Computed values

- ZrMoAl6 in P4/mmm: HISS cell volume (Z = 1) 126.7 Å³